Calculated properties

Within r²SCAN shifted to the HSE06 gap + SOC, Cs3BiU2S9 [P-3m1] is found to have a computed absorption edge offset above Eg of 0.01 eV, a direct optical absorption onset E_onset at 10 μm⁻¹ of 1.17 eV, a linear absorption coefficient (direct transitions, 589 nm) of 27 per μm and a η_max of an ideal 0.5 μm thick solar cell (direct transitions only) of 29.9 %.
TcAl2 [I4/mmm] was studied in r²SCAN, where its crystallographic density Dx equals 5.87 g/cm³, its energy relative to competing phases equals 68 meV per atom, its cohesive energy of the solid equals 4.93 eV per atom and its electronic density of states at the Fermi level N(EF) equals 0.66 per eV per atom.